Computed values

* Al2NbPt (space group P4/mmm): DFT-PBEsol unit cell volume (4 atoms) 61.27 Å³
* TlBiTe2 (thallium bismuth telluride) (space group R-3m): DFT-PBEsol cell volume (hexagonal axes, Z = 3) 405.2 Å³
* Sr4InSn3 (space group Pmm2): DFT-r2SCAN unit cell volume 282.2 Å³, number of atoms in the cell 8
* LiO6SbSr3 (space group R-3c): SevenNet-l3i5 (machine-learned potential) volume of the unit cell (hexagonal axes) 960.5 Å³, number of atoms in the cell 66
* Fe3Mo (space group P4/mmm): DFT-r2SCAN conventional cell volume 50.44 Å³, number of atoms in the cell 4
* Bi2GeS2Te2 (space group Imm2): PET-OMAD-S (machine-learned potential) unit cell volume 404.4 Å³, number of atoms in the cell 14
* RbCuCrTeSeS (space group P21/m): DFT-r2SCAN unit cell volume 296.0 Å³, number of atoms in the cell 12
* F4SrV (space group C2/c): r2SCAN+U unit cell volume (24 atoms) 348.7 Å³
* IrRh3 (space group Cmmm): PET-OMat-S (machine-learned potential) unit cell volume 113.1 Å³, number of formula units Z 2, volume per atom 14.14 Å³
* MoNi (space group Pmma): DFT-r2SCAN cell volume V 51.68 Å³, number of atoms in the cell 4, volume per atom 12.92 Å³
* V3Ag2 (space group I4/mmm): r2SCAN+SOC unit cell volume (Z = 2) 148.7 Å³
* N2SrZr (space group I41/amd): DFT-r2SCAN unit cell volume 236.0 Å³, number of formula units Z 4, volume per atom 14.75 Å³
* CTaTiW (space group P-6m2): PET-OMAD-S (machine-learned potential) cell volume V 110.8 Å³, number of atoms in the cell 8
* LaLuO6Sc2 (space group P4/mmm): DFT-PBE volume of the conventional unit cell 131.4 Å³, number of formula units Z 1
* In2Sn (space group C2/m): PET-MAD-S 1.6 (machine-learned potential) unit cell volume (6 atoms) 158.5 Å³, volume per atom 26.42 Å³
* AuRu3Sc (space group Pbcm): DFT-r2SCAN conventional cell volume 1254 Å³, number of atoms in the cell 80